DFT results

rhombohedral RbLi₂AsI₆ [R3̄, rhombohedral] by r2SCAN+rVV10 => distance to the convex hull 39 meV atom⁻¹, E_coh 2.53 eV/atom, crystallographic density D_x 3.97 g cm⁻³, ΔH_f (incl. SOC) -0.929 eV/atom
orthorhombic bismuth hafnium zirconium oxide BiHfZrO₆ [Cmm2, orthorhombic] by r2SCAN => distance to the convex hull 87 meV atom⁻¹, E_coh 6.28 eV/atom, crystallographic density D_x 7.84 g cm⁻³, ΔH_f (incl. SOC) -2.736 eV/atom
triclinic C₁₀H₂₀CdN₁₀O₁₀ [P1̄, triclinic] by r2SCAN+rVV10 => distance to the convex hull 149 meV atom⁻¹, E_coh 4.50 eV/atom, crystallographic density D_x 1.97 g cm⁻³
orthorhombic silver copper tantalum sulfide Ag₂CuTaS₄ [Pmn2₁, orthorhombic] by r2SCAN => distance to the convex hull 30 meV atom⁻¹, E_coh 4.27 eV/atom, crystallographic density D_x 5.64 g cm⁻³, ΔH_f (incl. SOC) -0.591 eV/atom